Computed values

At the r²SCAN+U level, Mn₂V₃O₈ (space group C2/m, No. 12) shows a shear modulus of 48 GPa and a Young's modulus of 131 GPa. According to r²SCAN+rVV10, Sr₂SiTe₂S₂ (space group P2₁/m, No. 11) has a shear modulus of 20.7 GPa, a Young's modulus of 52.3 GPa, a Poisson ratio of 0.26, a density of 4.39 g/cm³, a hydrostatic bulk modulus of 36.7 GPa and a universal anisotropy index of 0.65. At the r²SCAN+rVV10 level, LiZr2S4 (space group Fd-3m) shows a shear modulus of 21 GPa and a Young's modulus of 57 GPa. At the r2SCAN level, Zr₆AuZn₅ (space group Immm, No. 71) shows a shear modulus of 38.3 GPa, a Young's modulus of 104 GPa, a Poisson ratio of 0.35, a density of 7.93 g/cm³, a hydrostatic bulk modulus of 118 GPa and a universal anisotropy index of 1.9. According to r2SCAN, NdMn2Si2 (space group I4/mmm) has a shear modulus of 69.3 GPa, a Young's modulus of 166 GPa, a Poisson ratio of 0.20, a density of 5.80 g/cm³, a hydrostatic bulk modulus of 91.5 GPa and a universal anisotropy index of 0.06. At the r2SCAN level, La₅Cu₂Al (space group I4/mcm, No. 140) shows a shear modulus of 14.2 GPa, a Young's modulus of 38.2 GPa, a Poisson ratio of 0.34, a density of 6.17 g/cm³, a hydrostatic bulk modulus of 39.9 GPa and a universal anisotropy index of 0.13. At the r2SCAN level, Sm₂Ti₂O₅S₂ (space group I4/mmm, No. 139) shows a shear modulus of 65.7 GPa, a Young's modulus of 171 GPa, a Poisson ratio of 0.30, a density of 5.33 g/cm³, a hydrostatic bulk modulus of 138 GPa and a universal anisotropy index of 0.73. At the r²SCAN+rVV10 level, C13H11N3O3 (space group Pc) shows a shear modulus of 5.0 GPa, a Young's modulus of 13.5 GPa, a Poisson ratio of 0.35, a density of 1.53 g/cm³, a hydrostatic bulk modulus of 14.5 GPa and a universal anisotropy index of 3.0. At the r2SCAN level, WMoMn4 (space group F-43m) shows a shear modulus of 95.7 GPa, a Young's modulus of 231 GPa, a Poisson ratio of 0.21, a density of 10.2 g/cm³, a hydrostatic bulk modulus of 131 GPa and a universal anisotropy index of 0.00. At the r2SCAN level, La₃Ni₄Zn₂ (space group C2/m, No. 12) shows a shear modulus of 24.2 GPa, a Young's modulus of 66.1 GPa, a Poisson ratio of 0.37, a density of 7.47 g/cm³, a hydrostatic bulk modulus of 81.5 GPa and a universal anisotropy index of 0.61. At the r²SCAN+U level, SrFeAlO₄ (space group I-4, No. 82) shows a shear modulus of 24.3 GPa, a Young's modulus of 63.8 GPa, a Poisson ratio of 0.31, a density of 3.72 g/cm³, a hydrostatic bulk modulus of 43.7 GPa and a universal anisotropy index of 2.1. According to r2SCAN, Mg3MnRh4 (space group Pmmm) has a shear modulus of 71.8 GPa, a Young's modulus of 184 GPa, a Poisson ratio of 0.28, a density of 7.74 g/cm³, a hydrostatic bulk modulus of 139 GPa and a universal anisotropy index of 0.34. According to r²SCAN+U+rVV10, VRe₂O₉ (space group Cmc2₁, No. 36) has a shear modulus of 24.7 GPa, a Young's modulus of 60.6 GPa, a Poisson ratio of 0.23, a density of 5.27 g/cm³, a hydrostatic bulk modulus of 34.4 GPa and a universal anisotropy index of 0.47. According to r2SCAN, AcIr₃Ga₂ (space group P6/mmm, No. 191) has a shear modulus of 88 GPa and a Young's modulus of 227 GPa. At the r2SCAN level, YTiIr₂Ga (space group I-4m2, No. 119) shows a shear modulus of 26.3 GPa, a Young's modulus of 74.7 GPa, a Poisson ratio of 0.42, a density of 10.7 g/cm³, a hydrostatic bulk modulus of 154 GPa and a universal anisotropy index of 1.7. According to r2SCAN, CaNi4In6 (space group I-42m) has a shear modulus of 47.5 GPa, a Young's modulus of 121 GPa, a Poisson ratio of 0.28, a density of 7.57 g/cm³, a hydrostatic bulk modulus of 90.4 GPa and a universal anisotropy index of 0.28. According to r2SCAN, LaAu₅In (space group I-4m2, No. 119) has a shear modulus of 26.8 GPa, a Young's modulus of 74.5 GPa, a Poisson ratio of 0.39, a density of 14.3 g/cm³, a hydrostatic bulk modulus of 113 GPa and a universal anisotropy index of 0.78. At the r2SCAN level, TaRh₃Ga₂ (space group P4/mmm, No. 123) shows a shear modulus of 105 GPa, a Young's modulus of 275 GPa, a Poisson ratio of 0.30, a density of 12.3 g/cm³, a hydrostatic bulk modulus of 233 GPa and a universal anisotropy index of 0.12. At the r2SCAN level, AgTaMoO₆ (space group P-31c, No. 163) shows a shear modulus of 28.2 GPa, a Young's modulus of 76.1 GPa, a Poisson ratio of 0.35, a density of 6.83 g/cm³, a hydrostatic bulk modulus of 63.2 GPa and a universal anisotropy index of 2.8. At the r2SCAN level, Ru₂Rh (space group C2/m, No. 12) shows a shear modulus of 166 GPa, a Young's modulus of 424 GPa, a Poisson ratio of 0.28, a density of 12.5 g/cm³, a hydrostatic bulk modulus of 319 GPa and a universal anisotropy index of 0.19. According to r²SCAN+U, Mg5Ti13O30 (space group Cm) has a shear modulus of 77.8 GPa, a Young's modulus of 204 GPa, a Poisson ratio of 0.31, a density of 3.69 g/cm³, a hydrostatic bulk modulus of 174 GPa and a universal anisotropy index of 0.28. At the r2SCAN level, Hf₂Zr₃N₄ (space group C2/m, No. 12) shows a shear modulus of 120 GPa and a Young's modulus of 306 GPa. At the r2SCAN level, CaFeIrP2 (space group I-4m2) shows a shear modulus of 54.6 GPa, a Young's modulus of 135 GPa, a Poisson ratio of 0.23, a density of 7.41 g/cm³, a hydrostatic bulk modulus of 75.5 GPa and a universal anisotropy index of 1.4. According to r²SCAN+rVV10, Li₂C₂O₄·8H₂O (space group P-1, No. 2) has a shear modulus of 16 GPa and a Young's modulus of 40 GPa.